{"compound": "TiO", "space_group": "Fm-3m", "method": "r2SCAN+rVV10", "total spin moment [μB/formula unit]": 0.00}
{"compound": "BaGeWO6", "space_group": "No. 149", "method": "DFT (r2SCAN)", "magnetic moment [μB per formula unit]": 0.00}
{"compound": "VSiO3", "space_group": "R-3", "method": "r2SCAN+U", "net magnetisation per formula unit [Bohr magnetons]": 0.00}
{"compound": "Cs4CdGa12Bi6P4", "space_group": "I-43m", "method": "DFT (r2SCAN)", "magnetic moment per formula unit [μB]": 0.00}
{"compound": "CuCo3", "space_group": "No. 123", "method": "DFT (LDA)", "remark": "another spin order may be lower", "total magnetic moment per formula unit [μB]": 4.68}
{"compound": "NaV2F6", "space_group": "P312", "method": "PBE+U", "remark": "the magnetic order is undecided", "magnetic moment [μB per formula unit]": 5.00}
{"compound": "LaHfCoSi", "space_group": "P21/m", "method": "DFT (r2SCAN)", "net magnetisation per formula unit [Bohr magnetons]": 0.90}
{"compound": "Fe2AgSbTe4", "space_group": "No. 121", "method": "PBEsol+SOC", "remark": "not the ground state", "magnetic moment [μB per formula unit]": 6.31}
{"compound": "GaSc3C", "space_group": "No. 221", "method": "DFT (r2SCAN)", "total magnetic moment [μB/formula unit]": 0.00}
{"compound": "VSc4Zn3Ag8F28", "space_group": "No. 2", "method": "DFT (r2SCAN)", "remark": "the magnetic order is undecided", "total magnetic moment [μB/formula unit]": 2.73}
{"compound": "Li5Al3Mo2O10", "space_group": "Pc", "method": "r2SCAN+U", "remark": "the magnetic order is undecided", "total spin moment per formula unit [μB]": 0.00}
{"compound": "Ni2Zr3Sc3", "space_group": "No. 8", "method": "DFT (r2SCAN)", "remark": "the magnetic order is undecided", "total spin moment [μB/formula unit]": 1.21}